At the r2SCAN meta-GGA level, Al6Fe5Mn (Cmmm) shows a volume of the unit cell (24 atoms) of 311.0 Å³ and a volume per atom of 12.96 Å³.
According to GGA-PBEsol, Cr6IrRh (Pm-3) has a volume of the unit cell of 96.15 Å³, a number of atoms in the cell of 8 and a volume per atom of 12.02 Å³.
At the r2SCAN meta-GGA level, Ga2SbPAs2 (Imm2) shows a volume of the unit cell of 304.8 Å³ and a number of atoms in the cell of 12.
According to r2SCAN meta-GGA, TiZnMgO4 (P4122) has a volume of the unit cell (Z = 4) of 297.9 Å³.
At the r2SCAN meta-GGA level, L10 ZnPt (P4/mmm) shows a volume of the unit cell of 28.30 Å³ and a number of formula units Z of 1.
According to GGA-PBEsol, Hf3SiO8 (I-42m) has a volume of the unit cell (24 atoms) of 251.5 Å³.
According to SevenNet-0 (machine-learned potential), Ti3SnC2Ge2 (Pmm2) (remark: doubtful: it relaxed to a cell whose proportions differ from the given one's by over 8%) has a volume of the unit cell (Z = 1) of 148.6 Å³.
At the PBEsol+D3(BJ) level, HgCd2S3 (P3m1) shows a volume of the unit cell (Z = 1) of 146.9 Å³.
According to r2SCAN+D4, Al2GaInN4 (C2/m) has a volume of the unit cell (16 atoms) of 153.3 Å³ and a volume per atom of 9.579 Å³.
According to r2SCAN meta-GGA, Hf2Zr2Co2In5 (P2/m) has a volume of the unit cell (Z = 1) of 220.7 Å³.
At the r2SCAN meta-GGA level, AlZnRb2F7 (Imma) shows a volume of the unit cell (Z = 4) of 637.6 Å³.
At the r2SCAN meta-GGA level, BiPt2Nd2Pr3 (Fmm2) shows a volume of the unit cell (Z = 8) of 1865 Å³ and a volume per atom of 29.14 Å³.
At the HSE06 hybrid DFT level, Al4N2PAs (Pm) shows a volume of the unit cell of 123.2 Å³ and a number of atoms in the cell of 8.
At the GGA-PBEsol level, In3AgN2Se2 (P-4m2) shows a volume of the unit cell (8 atoms) of 164.8 Å³.
At the DFT-LDA level, strontium peroxide (Cmcm) shows a volume of the unit cell (12 atoms) of 196.9 Å³.
According to r2SCAN meta-GGA, ZnPd7 (I4/mmm) has a volume of the unit cell (Z = 2) of 235.2 Å³.